Calculated properties

Ho2Yb7O10 [Cmcm]
functional: r2SCAN
remark: 4f moments left out
net moment: 0.00 μB per formula unit

Au3Ta7O19 [P63/m]
functional: HSE06
net moment: 0.00 μB per formula unit

ScZnAl2 [P4/mmm]
functional: r2SCAN
total magnetic moment per formula unit: 0.00 μB

Ga2Si2O7 [P21/c]
functional: r2SCAN
net magnetic moment per formula unit: 0.00 μB

Rb3KPt3Si12P8 [Pm-3n]
functional: r2SCAN
total spin moment per formula unit: 0.00 μB

Fe3Al2Si4 [Cmcm]
functional: rev-vdW-DF2
net magnetic moment: 0.00 μB per formula unit

CsB6As5 [C2/m]
functional: HSE06
magnetic moment: 0.00 μB/formula unit

CdCl2-type cobaltous chloride
functional: revPBE+U
remark: other calculations of this phase find no net moment
magnetic moment: 3.0 μB per formula unit

CoPt3Ni12 [P4/mmm]
functional: r2SCAN
remark: another spin order may be lower
total spin moment: 11.97 μB per formula unit

Mn2V2GeSi [P4mm]
functional: PBEsol
remark: not the ground state
magnetic moment: 2.96 μB/formula unit

TlCuTiSe3 [P21/m]
functional: HSE06
magnetic moment per formula unit: 0.00 μB

TiNb4In [Cmmm]
functional: r2SCAN
total spin moment: 0.00 μB per formula unit

Cs3NbF8 [I-42m]
functional: r2SCAN
net moment: 0.00 μB/formula unit

SrBe2As2 [I4/mmm]
functional: r2SCAN+rVV10
total spin moment: 0.00 μB per formula unit

Sr2Be(SO4)(OH)2F2 [C2]
functional: HSEsol
magnetic moment: 0.00 μB per formula unit

Ti3PbO [Pm-3m]
functional: r2SCAN
remark: another spin order may be lower
net moment per formula unit: 4.07 μB

CoTaTe2 [P21/c]
functional: r2SCAN+rVV10
magnetic moment: 0.00 μB/formula unit

TaV3Te8 [R-3m]
functional: r2SCAN+rVV10
magnetic moment: 4.9 μB per formula unit

Ti2Rh7Al4 [R-3m]
functional: r2SCAN
magnetic moment per formula unit: 0.00 μB

wolframite-type manganese tungsten oxide
functional: vdW-DF3-opt2
remark: in its own antiferromagnetic order
total magnetic moment: 0.00 μB per formula unit

MnGaSn [I4mm]
functional: WC
remark: not the ground state
total magnetic moment: 1.39 μB per formula unit

Mn2Cd2SSe3 [R3m]
functional: HSE06
remark: not the ground state
net moment per formula unit: 10.0 μB

CrSnO3 [R3]
functional: r2SCAN
remark: not the ground state
total magnetic moment per formula unit: 0.06 μB

Cs2PtP2 [Cmcm]
functional: PBE
total magnetic moment: 0.00 μB per formula unit

ScVSb [Pnma]
functional: r2SCAN
net magnetic moment: 0.00 μB per formula unit

a-type potassium trifluorocuprate(II)
functional: PBE
net moment: 0.00 μB per formula unit

VMoF8 [C2/m]
functional: HSE06+D3
total magnetic moment: 0.00 μB per formula unit

ZnMn3Cr8S16 [R3m]
functional: r2SCAN
total spin moment: 19.00 μB per formula unit

TlBa2RhNb2O9 [P-3m1]
functional: r2SCAN
total magnetic moment: 0.00 μB per formula unit

Ta5Ge3B [P63/mcm]
functional: PBE
magnetic moment per formula unit: 0.00 μB

uranium disilicide (USi2) [I41/amd]
functional: SCAN
remark: in its own antiferromagnetic order
magnetic moment per formula unit: 0.00 μB

La8CoRuRh2 [P2/m]
functional: r2SCAN
magnetic moment: 0.00 μB per formula unit